First-principles data

Compound & Theory & Calculated absorber band gap in the cell [eV] & experiment \\
\hline
diamond cubic silicon & HSE06, without spin-orbit coupling & 1.14 & band gap 1.1 eV (bulk) \\